At the r2SCAN+rVV10 level, At2Sn in #186 shows a heat of formation of -0.4 eV per atom. At the r²SCAN level, CuIrS2 in P21/m shows a heat of formation of -0.4 eV per atom.